1. HgZnPd₂La (F222, No. 22): BEEF-vdW unit cell volume (Z = 4) 441.5 Å³
2. BiAg₂ (P6/mmm, No. 191): DFT (PBEsol) volume of the unit cell 64.04 Å³, number of atoms in the cell 3
3. ScTiCu4Al2 (I41/amd): DFT (r2SCAN) cell volume V 446.7 Å³, number of formula units Z 4
4. Ti₂PbBaO₆ (Amm2, No. 38): DFT (PBEsol) unit-cell volume (Z = 2) 249.8 Å³
5. nickel (Ni) (Fm3̄m, No. 225): DFT (r2SCAN) unit-cell volume (4 atoms) 42.28 Å³
6. AlHg₂Li₂ (R3̄m, No. 166): DFT (r2SCAN) unit-cell volume (hexagonal axes, Z = 3) 270.0 Å³, volume per atom 18.00 Å³
7. BiTlHg (P3m1, No. 156): DFT (PBEsol) volume of the unit cell 83.10 Å³, number of formula units Z 1
8. Sc2HfAu (P4/mmm): hybrid DFT (HSE06) volume of the unit cell 86.43 Å³, number of formula units Z 1
9. SbOBr (P4/nmm): vdW-DF-cx (remark: doubtful: it relaxed to a cell whose proportions differ from the given one's by over 8%) conventional cell volume (6 atoms) 118.9 Å³, volume per atom 19.82 Å³
10. Al₂SiO (I4̄2d, No. 122): DFT (r2SCAN) unit cell volume (16 atoms) 246.8 Å³, volume per atom 15.43 Å³
11. Heusler MnCo₂Sb: DFT (r2SCAN) conventional cell volume 213.1 Å³, number of formula units Z 4, volume per atom 13.32 Å³
12. SnZnHf₄C₂ (P6̄m2, No. 187): DFT (r2SCAN) unit cell volume 134.6 Å³, number of atoms in the cell 8, volume per atom 16.82 Å³
13. Cd₂SeTe (R3m, No. 160): DFT (PBE) cell volume (hexagonal axes) 396.5 Å³, number of formula units Z 3
14. CsBrF4 (Immm): r2SCAN+rVV10 volume of the conventional unit cell (Z = 4) 449.8 Å³
15. PbNaI₃ (Pm3̄m, No. 221): DFT (PBEsol) cell volume (Z = 1) 238.4 Å³, volume per atom 47.68 Å³
16. NbSi4GeC4 (Cm): DFT (PBEsol) volume of the unit cell 251.0 Å³, number of formula units Z 2